First-principles data

formula  symmetry  method  result
Zn2GaAl3O8  Cm  MACE-MPA-0 (machine-learned potential)  unit cell volume (28 atoms) 290.4 Å³
Co1 Ge1 Si1  Pnma  r2SCAN  unit cell volume 168.0 Å³; number of formula units Z 4
Cu1 Fe2 Li3 O6  C2/m  r2SCAN+U  unit cell volume (24 atoms) 215.0 Å³; volume per atom 8.960 Å³
Co1 Nb1 Ta1  Fmmm  r2SCAN  cell volume V 368.4 Å³; number of formula units Z 8